Rb6SnF12 [#148]
functional: DFT (r2SCAN)
net spin moment with SOC: 2.00 μB per formula unit

V2CS [#194]
functional: hybrid DFT (HSE06)
remark: without LO-TO splitting
highest-frequency Γ mode without LO–TO splitting: 705 cm-1

Ag4ClF3 [#59]
functional: hybrid DFT (HSE06)
computed E_gap: 1.40 eV

BaSrCa4P2Bi2 [#107]
functional: hybrid DFT (HSE06)
computed minimum direct band gap: 1.599 eV

CuNi2S3 [#43]
functional: DFT (r2SCAN)
saturation magnetic polarisation Js: 0.015 T
spin polarization at the Fermi level: -20 %

Si (silicon), (Sn_{Si} + Fe_{i}) complex
functional: hybrid DFT (HSE06)
Eb (isolated defects minus complex) for Fermi energy at the valence band edge: 0.08 eV
Eb (isolated defects minus complex) for Fermi energy at mid-gap: 0.08 eV
Eb (isolated defects minus complex) for Fermi energy at the conduction band edge: -0.05 eV
Eb (isolated defects minus complex) for neutral defects: -0.05 eV

Ta12Al3C8 [#193]
functional: DFT (r2SCAN)
shear modulus G: 157 GPa
Young modulus: 387 GPa

Zr2TiO6 [#60]
functional: r2SCAN+rVV10
theoretical density: 5.56 g/cm^3
decomposition energy ΔEd (compound minus competing phases): 11 meV per atom
E_coh: 7.43 eV per atom

NaPbB5O9 [#14], F_{O}, Wyckoff position 4e at (0.33, 0.65, 0.07)
functional: hybrid DFT (HSE06)
remark: further charges may be stable
(0/+) CTL above the VBM: 4.46 eV
(0/+) CTL below the CBM: 1.49 eV
(−/0) CTL above the VBM: 4.87 eV
(−/0) CTL below the CBM: 1.07 eV

La5Zn [P4/mmm]
functional: DFT (r2SCAN)
ρλ figure of merit along the worst transport axis: 36.1 ×10⁻¹⁶ Ω m²

LaBi3Te6 [#12]
functional: DFT (r2SCAN)
computed E_gap: 1.04 eV

Nb2Te3 [#194]
functional: rev-vdW-DF2
formation energy per atom: -0.35 eV per atom

Ga2MoO6 [P42/mnm]
functional: r2SCAN+rVV10
theoretical density: 5.97 g/cm^3
decomposition energy ΔEd (compound minus competing phases): 53 meV per atom
E_coh: 5.31 eV per atom

Ba4MnRuO8 [#65], O 1s core level
functional: r2SCAN+U
core-level binding energy referenced to the VBM: 528.52 eV

La3Zn [#123]
functional: DFT (r2SCAN)
elastic modulus c11: 63.8 GPa
elastic modulus c12: 17.1 GPa
elastic modulus c13: 23.9 GPa
elastic modulus c33: 47.0 GPa
elastic modulus c44: 31.4 GPa
elastic modulus c66: 18.4 GPa

Bi2MoO6 [Pca21]
functional: DFT (r2SCAN)
elastic modulus c11: 114 GPa
elastic modulus c12: 40.1 GPa
elastic modulus c13: -5.7 GPa
elastic modulus c22: 96.5 GPa
elastic modulus c23: 17.8 GPa
elastic modulus c33: 101 GPa

InSbTe4 [C2/m]
functional: rVV10
computed E_gap: 0.00 eV

CsPbI3 (cesium lead triiodide) [#63], (100) facet, 9.4 Å thin film
functional: hybrid DFT (HSE06)
computed minimum direct band gap: 2.972 eV

CuAsTeO6 [P-31c]
functional: DFT (r2SCAN)
remark: without LO-TO splitting
highest-frequency Γ mode without LO–TO splitting: 675 cm-1

Mg5Bi [#59]
functional: DFT (r2SCAN)
σ_abs/V for a small spherical nanoparticle in water at λ = 400–700 nm: 10 μm²/μm³
σ_abs/V for a small spherical nanoparticle in water at λ = 700–1350 nm: 2.2 μm²/μm³

V5Cr4Mn [#123]
functional: DFT (r2SCAN)
color coordinate L*: 78
CIELAB a* (+ red, − green): -1
yellowness (b*): -4
colour coordinate C* (CIELAB): 4

nisbite (nickel diantimonide), (201) facet, spin polarisation off
functional: DFT (r2SCAN)
WF: 4.60 eV

Be2Am2GeO7 [P-421m]
functional: DFT (r2SCAN)
minimum Be–O interatomic distance: 1.57 Å
minimum Ge–O interatomic distance: 1.75 Å
minimum Am–O interatomic distance: 2.34 Å

BaRhPtBi2 [#11]
functional: r2SCAN+rVV10
DOS(EF) (with SOC): 0.57 per eV per atom